Simulation summary

Task: estimate the DFT-r2SCAN result for Ca3NF3 [Pm-3m].
Answer: bulk elastic modulus 82 GPa

Task: estimate the DFT-r2SCAN result for Ca2Au4Zn3 [Cmce].
Answer: net magnetization 0.00 μB per atom

Task: estimate the DFT-HSE06 result for Ag3Ga2 [C2/m].
Answer: density of states N(E) averaged over approximately EF ± 0.2 eV 0.206 states/eV per atom

Q: What does r2SCAN+rVV10 give for Cr(110) on YF3(111) (β-YF3 structure) (remark: this method failed a lab check: a work of adhesion's change between two substrates)?
A: The separation work is 1.01 J m⁻², the work of adhesion Wad (at most 2γ_metal) is 1.01 J m⁻² and the wetting angle is 133 deg.